{"compound": "Ni2P", "space_group": "P-62m", "method": "optB86b-vdW", "unit cell volume (9 atoms) [Å³]": 99.36}
{"compound": "Th4N4ClF3", "space_group": "Cm, No. 8", "method": "DFT (PBEsol)", "cell volume V [Å³]": 431.3, "number of atoms in the cell": 24, "volume per atom [Å³]": 17.97}
{"compound": "Sc4YN5", "space_group": "I4/mmm, No. 139", "method": "DFT (r2SCAN)", "cell volume (20 atoms) [Å³]": 242.2}
{"compound": "Ta4Nb3Ru", "space_group": "P4/mmm", "method": "DFT (r2SCAN)", "volume of the unit cell [Å³]": 138.8, "number of formula units Z": 1}
{"compound": "B2 NiAl", "space_group": "Pm-3m", "method": "DFT (r2SCAN)", "unit-cell volume [Å³]": 23.46, "number of formula units Z": 1, "volume per atom [Å³]": 11.73}
{"compound": "orthorhombic AgCNS", "method": "DFT (r2SCAN)", "unit cell volume [Å³]": 323.9, "number of atoms in the cell": 16}
{"compound": "InNiGe", "space_group": "P4/nmm, No. 129", "method": "DFT (r2SCAN)", "unit cell volume (Z = 2) [Å³]": 103.6, "volume per atom [Å³]": 17.26}
{"compound": "VS", "space_group": "Cmcm, No. 63", "method": "PET-OMat-S (machine-learned potential)", "conventional cell volume [Å³]": 106.8, "number of atoms in the cell": 8, "volume per atom [Å³]": 13.34}
{"compound": "AlWMoTa", "space_group": "I4/mmm, No. 139", "method": "HSEsol", "cell volume [Å³]": 253.7, "number of formula units Z": 4}
{"compound": "Mo2ZrTiSi2", "space_group": "I4mm, No. 107", "method": "MACE-MPA-0 (machine-learned potential)", "cell volume [Å³]": 196.2, "number of formula units Z": 2}
{"compound": "Ce2LaGeN5", "space_group": "I4/mcm, No. 140", "method": "DFT (r2SCAN)", "unit cell volume (Z = 4) [Å³]": 501.5}
{"compound": "HfNbCSn", "space_group": "P63mc, No. 186", "method": "DFT (r2SCAN)", "conventional cell volume [Å³]": 131.8, "number of formula units Z": 2}
{"compound": "PuPaLi2O6", "space_group": "R-3, No. 148", "method": "DFT (r2SCAN)", "cell volume V (hexagonal axes) [Å³]": 384.6, "number of formula units Z": 3}
{"compound": "Li3CaMnP3", "space_group": "R-3", "method": "DFT (PBE)", "conventional cell volume (hexagonal axes, Z = 6) [Å³]": 873.5}
{"compound": "UNi2P2O10", "space_group": "P-1", "method": "DFT (r2SCAN)", "volume of the conventional unit cell (15 atoms) [Å³]": 185.4}
{"compound": "Ti3WSi3Ge", "space_group": "Pm, No. 6", "method": "PET-OMat-S (machine-learned potential)", "cell volume (Z = 1) [Å³]": 121.7}
{"compound": "Mo4O9", "space_group": "P3m1, No. 156", "method": "r2SCAN+rVV10", "conventional cell volume [Å³]": 204.2, "number of atoms in the cell": 13}
{"compound": "Au2Pt3Ti", "space_group": "Cmmm, No. 65", "method": "DFT (PBEsol)", "volume of the unit cell (12 atoms) [Å³]": 186.3, "volume per atom [Å³]": 15.53}
{"compound": "Hf2Zr2O", "space_group": "P4/mmm", "method": "r2SCAN+rVV10", "conventional cell volume (5 atoms) [Å³]": 91.55}
{"compound": "TaW3S2Se6", "space_group": "P3m1, No. 156", "method": "PBE+D3(BJ)", "unit-cell volume [Å³]": 234.5, "number of formula units Z": 1}
{"compound": "FeVO3(OH)", "space_group": "Cc", "method": "r2SCAN+U", "conventional cell volume [Å³]": 252.6, "number of formula units Z": 4, "volume per atom [Å³]": 9.020}
{"compound": "CoIr3", "space_group": "I4/mmm, No. 139", "method": "DFT (PBEsol)", "volume of the conventional unit cell (8 atoms) [Å³]": 105.4, "volume per atom [Å³]": 13.17}
{"compound": "Ag5Si", "space_group": "Amm2, No. 38", "method": "DFT (PBEsol)", "cell volume V [Å³]": 195.8, "number of formula units Z": 2}
{"compound": "Bi3SbTe6", "space_group": "R3m, No. 160", "method": "r2SCAN+rVV10", "unit-cell volume (hexagonal axes, 30 atoms) [Å³]": 1035, "volume per atom [Å³]": 34.50}